[DFT-HSE06] Ti2Ni2GaBi [I-42d]: volume of the unit cell (Z = 4) = 396.1 Å³, volume per atom = 16.51 Å³
[DFT-r2SCAN] CeNiC2 [Amm2]: cell volume = 105.4 Å³, number of formula units Z = 2
[DFT (LDA)] CsInS2 [I-4m2]: volume of the unit cell = 218.6 Å³, number of atoms in the cell = 8
[DFT-PBEsol] Ru2Rh4In5Ga [I4mm]: unit cell volume = 377.6 Å³, number of formula units Z = 2
[rev-vdW-DF2] ZrRuIrAl [F-43m]: unit cell volume (16 atoms) = 249.1 Å³, volume per atom = 15.57 Å³
[DFT-r2SCAN] Sr2Zn3In6 [P-62m]: unit-cell volume = 278.5 Å³, number of atoms in the cell = 11, volume per atom = 25.32 Å³
[DFT-PBEsol] Ga4Al2P5Sb [P3m1]: unit-cell volume = 258.3 Å³, number of atoms in the cell = 12
[DFT-PBEsol] Zr3Ti3Mn2CoPd3 [Cmm2] (remark: doubtful: it relaxed to a cell whose proportions differ from the given one's by over 8%): conventional cell volume = 365.6 Å³, number of atoms in the cell = 24, volume per atom = 15.23 Å³
[DFT-PBEsol] m-hafnium oxide: cell volume V (Z = 4) = 137.0 Å³
[DFT-r2SCAN] WRuSi [F-43m]: unit-cell volume = 194.3 Å³, number of atoms in the cell = 12
[DFT-r2SCAN] LaY3Hf2Zr2O14 [C2/m]: unit cell volume (Z = 2) = 586.9 Å³
[HSE12] NaLi2Sb [Fm-3m]: cell volume (16 atoms) = 312.2 Å³
[DFT-PBEsol] YCrF6 [R-3] (remark: doubtful: two programs disagree under PBEsol): cell volume V (hexagonal axes, Z = 3) = 400.7 Å³
[HSE06+D3] RbMo2O4F5 [Pnma]: conventional cell volume (48 atoms) = 746.4 Å³
[PET-OMat-S (machine-learned potential)] ZrTa3Al2 [Fmm2]: conventional cell volume = 436.7 Å³, number of formula units Z = 4
[revTPSS] zinc-blende MgSe [F-43m]: volume of the unit cell = 212.5 Å³, number of atoms in the cell = 8, volume per atom = 26.56 Å³
[DFT-PBEsol] zinc-blende beryllium selenide: unit cell volume = 135.4 Å³, number of atoms in the cell = 8
[r2SCAN+rVV10] Ba2ScGaTe5 [Cmc21]: volume of the conventional unit cell (Z = 4) = 1232 Å³, volume per atom = 34.23 Å³
[vdW-DF2] Cd2SSe [P-4m2]: unit cell volume = 117.6 Å³, number of formula units Z = 1
[PET-OMat-S (machine-learned potential)] MgAuBi [P4/nmm]: unit cell volume = 148.4 Å³, number of formula units Z = 2
[r2SCANh] TaRuSb [F-43m]: volume of the unit cell (Z = 4) = 231.0 Å³
[DFT-r2SCAN] Ca2ScO3 [Immm]: conventional cell volume = 151.6 Å³, number of formula units Z = 2
[DFT-r2SCAN] Y2AuCu [Amm2]: unit-cell volume = 182.3 Å³, number of atoms in the cell = 8
[DFT-PBEsol] Cs2RbTaS2Se2 [Cmm2]: cell volume (Z = 4) = 1162 Å³